First-principles data

* BeAl$_{2}$C$_{2}$ (P3m1): G0W0@r2SCAN smallest vertical quasi-particle gap at the G₀W₀ level with an r²SCAN reference 4.25 eV, ΔE$_{g}$ (direct minus fundamental, G0W0 from r²SCAN) 1.94 eV